Computed values

Crystal; Symmetry; System; Functional; Remark; Result
sodium magnesium silver fluoride NaMgAgF6; P312, trigonal; constrained to the NaMgCuF6 lattice; DFT (r2SCAN); doubtful: the cells may be in different spin or electronic states, so their differences needn't come from the stated change; min. optical phonon freq. at Γ (imag. as negative) -139.7 cm^-1
Y2Be2SiO7; P-421m, tetragonal; for T = 300 K; DFT (r2SCAN); -; "lattice thermal conductivity (κl) along [100] 7.4 W/m·K; b-direction phonon thermal conductivity kph 7.4 W/m·K; lattice thermal conductivity κl in the c direction 8.3 W/m·K"
sodium lead plutonium sulfide Na2PbPuS4; P2/m, monoclinic; -; hybrid DFT (HSE06); -; computed bandgap energy 0.8 eV
Al2B5N6P; R3m, rhombohedral; (0001) biaxial strain, ε = +1.5%; TM; -; N(E) within ~0.4 eV of EF 0.029 states/eV per atom